DFT results

HSE06+SOC gives CaMoN3 in C2/m a thermopower S (undoped, T = 900 K) of 122 μV K⁻¹.